Simulation summary

[r2SCAN] YZn2Ga3 (P-1): plasma frequency = 4.03 eV, r.m.s. Fermi speed = 6.55 ×10⁵ m/s, electrical resistivity times electron MFP = 21.3 ×10⁻¹⁶ Ω m², minimum plasma frequency = 3.26 eV, maximum plasma frequency = 4.51 eV, ρλ along the most favorable axis = 17.4 ×10⁻¹⁶ Ω m²
[r2SCAN] Ga3AuNa (I4mm): plasma frequency = 6.55 eV, r.m.s. Fermi speed = 9.42 ×10⁵ m/s, electrical resistivity times electron MFP = 11.3 ×10⁻¹⁶ Ω m², minimum plasma frequency = 6.46 eV, maximum plasma frequency = 6.74 eV, ρλ along the most favorable axis = 11.2 ×10⁻¹⁶ Ω m²
[r2SCAN] W3Mo (Cmcm): plasma frequency = 7.33 eV, r.m.s. Fermi speed = 8.84 ×10⁵ m/s, electrical resistivity times electron MFP = 8.45 ×10⁻¹⁶ Ω m², minimum plasma frequency = 7.26 eV, maximum plasma frequency = 7.41 eV, ρλ along the most favorable axis = 8.20 ×10⁻¹⁶ Ω m²
[r2SCAN] Ni9VZr2 (P4/mmm): plasma frequency = 2.32 eV, r.m.s. Fermi speed = 2.61 ×10⁵ m/s, electrical resistivity times electron MFP = 32.4 ×10⁻¹⁶ Ω m², minimum plasma frequency = 1.84 eV, maximum plasma frequency = 2.53 eV, ρλ along the most favorable axis = 26.4 ×10⁻¹⁶ Ω m²
[r²SCAN+rVV10] Sr2La4As3O2 (I4/mmm): plasma frequency = 2.51 eV, r.m.s. Fermi speed = 5.31 ×10⁵ m/s, electrical resistivity times electron MFP = 45.6 ×10⁻¹⁶ Ω m², minimum plasma frequency = 0.24 eV, maximum plasma frequency = 3.07 eV, ρλ along the most favorable axis = 30.5 ×10⁻¹⁶ Ω m²
[r2SCAN] In2PtY (Cmcm): plasma frequency = 3.83 eV, r.m.s. Fermi speed = 5.90 ×10⁵ m/s, electrical resistivity times electron MFP = 21.4 ×10⁻¹⁶ Ω m², minimum plasma frequency = 2.99 eV, maximum plasma frequency = 4.64 eV, ρλ along the most favorable axis = 14.8 ×10⁻¹⁶ Ω m²
[r2SCAN] Zn3Pt2Ca (P6/mmm): plasma frequency = 4.63 eV, r.m.s. Fermi speed = 6.38 ×10⁵ m/s, electrical resistivity times electron MFP = 16.3 ×10⁻¹⁶ Ω m², minimum plasma frequency = 3.52 eV, maximum plasma frequency = 6.30 eV, ρλ along the most favorable axis = 10.5 ×10⁻¹⁶ Ω m²
[r2SCAN] AlGa3Cu12 (P4/mmm): plasma frequency = 8.19 eV, r.m.s. Fermi speed = 10.6 ×10⁵ m/s, electrical resistivity times electron MFP = 8.07 ×10⁻¹⁶ Ω m², minimum plasma frequency = 8.18 eV, maximum plasma frequency = 8.19 eV, ρλ along the most favorable axis = 8.04 ×10⁻¹⁶ Ω m²
[r2SCAN] Ag4Te2Se (C2/m): plasma frequency = 1.85 eV, r.m.s. Fermi speed = 4.58 ×10⁵ m/s, electrical resistivity times electron MFP = 70.5 ×10⁻¹⁶ Ω m², minimum plasma frequency = 1.07 eV, maximum plasma frequency = 2.27 eV, ρλ along the most favorable axis = 51.9 ×10⁻¹⁶ Ω m²
[r2SCAN] Zn6ZrSc2 (P6/mmm): plasma frequency = 4.52 eV, r.m.s. Fermi speed = 4.99 ×10⁵ m/s, electrical resistivity times electron MFP = 12.8 ×10⁻¹⁶ Ω m², minimum plasma frequency = 3.77 eV, maximum plasma frequency = 5.73 eV, ρλ along the most favorable axis = 8.12 ×10⁻¹⁶ Ω m²
[r2SCAN] NH4AgBr3 (P-4m2): plasma frequency = 3.10 eV, r.m.s. Fermi speed = 6.52 ×10⁵ m/s, electrical resistivity times electron MFP = 33.8 ×10⁻¹⁶ Ω m², minimum plasma frequency = 3.06 eV, maximum plasma frequency = 3.18 eV, ρλ along the most favorable axis = 33.0 ×10⁻¹⁶ Ω m²
[r2SCAN] AuLa3 (Pnma): plasma frequency = 1.88 eV, r.m.s. Fermi speed = 2.25 ×10⁵ m/s, electrical resistivity times electron MFP = 33.4 ×10⁻¹⁶ Ω m², minimum plasma frequency = 1.74 eV, maximum plasma frequency = 1.97 eV, ρλ along the most favorable axis = 29.7 ×10⁻¹⁶ Ω m²